Computed values

r²SCAN-L run on CrB-type tantalum monoboride, sheared by +4.5% between the [100] and [010] axes finished: density of states within about 0.2 eV of the Fermi level = 0.209 states/eV per atom, mean Fermi velocity = 6.460 10⁵ m/s, energy relative to the unstrained cell = 17.20 meV/atom, shear stress = 10.89 GPa
hybrid DFT (HSE06) run on Ca₂Au [Cmce, No. 64] finished: density of states within about 0.2 eV of the Fermi level = 0.614 states/eV per atom
DFT (r2SCAN) run on Nb₇Au [P4/mmm, No. 123], at 4 gigapascals finished: density of states within about 0.2 eV of the Fermi level = 0.834 states/eV per atom
DFT (PBEsol) run on Li₃PrSb₂(101̄0) [P3̄m1, No. 164], t_film = 3.9 Å finished: density of states within about 0.2 eV of the Fermi level = 1.502 states/eV per atom, spin polarisation near the Fermi level = 87.14 %, largest spin moment on one atom = 2.153 μB
DFT (LDA) run on VMnAl [I4mm, No. 107] finished: density of states within about 0.2 eV of the Fermi level = 0.899 states/eV per atom, mean Fermi velocity = 2.333 10⁵ m/s
DFT (LDA) run on Y₄CNS₂ [P2/m, No. 10] finished: density of states within about 0.2 eV of the Fermi level = 0.222 states/eV per atom
rev-vdW-DF2 run on PtVMoTe₆ [Cm, No. 8] finished: density of states within about 0.2 eV of the Fermi level = 0.356 states/eV per atom
HSEsol run on ZrSn₂Ga [I4/mmm, No. 139] finished: density of states within about 0.2 eV of the Fermi level = 0.629 states/eV per atom, mean Fermi velocity = 5.022 10⁵ m/s, elastic constant C11 = 106.1 GPa, elastic constant C12 = 110.0 GPa, elastic constant C13 = 70.85 GPa, elastic constant C33 = 122.3 GPa
DFT (PBEsol) run on Zr2PtGe2 [C2/m], (100) surface, 8.9 Å film finished: density of states within about 0.2 eV of the Fermi level = 0.710 states/eV per atom
PBEsol+SOC run on Sc₂PtAg [P4/mmm, No. 123] (remark: doubtful) finished: density of states within about 0.2 eV of the Fermi level = 0.704 states/eV per atom
WC run on RuGe [P6/mmm, No. 191] finished: density of states within about 0.2 eV of the Fermi level = 1.207 states/eV per atom
r²SCAN+D3(BJ) run on TaPt₂S₂Se₄ [P3m1, No. 156] finished: density of states within about 0.2 eV of the Fermi level = 0.259 states/eV per atom
DFT (r2SCAN) run on BaCuZnIn [R3m, No. 160] finished: density of states within about 0.2 eV of the Fermi level = 0.674 states/eV per atom, mean Fermi velocity = 4.237 10⁵ m/s, Drude plasma energy (mean over directions) = 4.574 eV, Drude plasma energy (in the basal plane) = 5.145 eV, Drude plasma energy (along c) = 3.137 eV, resistivity times mean free path, ρλ (mean over directions) = 15.78 10⁻¹⁶ Ω m²
MS-B86bl run on RbCuAlF6 [P312] (remark: doubtful: the average over energy may be far from the value at the Fermi level itself, and can even change the other way) finished: density of states within about 0.2 eV of the Fermi level = 0.590 states/eV per atom
hybrid DFT (HSE06) run on YAl2Ga2 [I4/mmm] finished: density of states within about 0.2 eV of the Fermi level = 0.539 states/eV per atom
DFT (PBEsol) run on marcasite FeTe2 [Pnnm], at 4.5 GPa finished: density of states within about 0.2 eV of the Fermi level = 0.116 states/eV per atom, shear modulus (Hill average) = 88.82 GPa, Young's modulus (Hill average) = 217.8 GPa, Poisson's ratio (Hill average) = 0.226, longitudinal speed of sound in a polycrystal = 5.349 km/s, transverse speed of sound in a polycrystal = 3.182 km/s
DFT (r2SCAN) run on VFe₃ [Pm3̄m, No. 221], +1% uniaxial deformation along [111] (remark: doubtful) finished: density of states within about 0.2 eV of the Fermi level = 0.782 states/eV per atom, mean Fermi velocity = 2.463 10⁵ m/s, spin polarisation near the Fermi level = -92.39 %, largest spin moment on one atom = 2.396 μB, energy relative to the unstrained cell = -3.462 meV/atom, uniaxial stress, positive in tension = -4.968 GPa
r²SCAN+SOC run on La₅Ga₄Al(101) [P4/mmm, No. 123], t_film = 10.9 Å finished: density of states within about 0.2 eV of the Fermi level = 0.694 states/eV per atom
SOGGA run on RhPdAs, (101̄0)-oriented slab, ca. 11 Å thick, in the ordered crystal's own setting, outermost Pd sites occupied by Ni finished: density of states within about 0.2 eV of the Fermi level = 0.442 states/eV per atom
r²SCAN+D3(BJ) run on AgAl₂O₃I [Cm, No. 8] finished: density of states within about 0.2 eV of the Fermi level = 0.044 states/eV per atom
HISS run on WCo₄ [I4/m, No. 87] finished: density of states within about 0.2 eV of the Fermi level = 0.225 states/eV per atom, spin polarisation near the Fermi level = -49.01 %, largest spin moment on one atom = 1.688 μB
WC run on Ti2FeCo [P4/mmm], on the lattice of Ti2FeIr finished: density of states within about 0.2 eV of the Fermi level = 0.719 states/eV per atom, mean Fermi velocity = 2.996 10⁵ m/s, spin polarisation near the Fermi level = 47.93 %, largest spin moment on one atom = 0.936 μB
TM run on SmIr3B [Pm-3m], +1.5% biaxial strain in the (001) plane, other dimensions held finished: density of states within about 0.2 eV of the Fermi level = 1.721 states/eV per atom, spin polarisation near the Fermi level = 68.34 %, largest spin moment on one atom = 5.089 μB
DFT (LDA) run on SrCrS2 [P4/nmm] finished: density of states within about 0.2 eV of the Fermi level = 0.448 states/eV per atom, spin polarisation near the Fermi level = -13.80 %, largest spin moment on one atom = 2.641 μB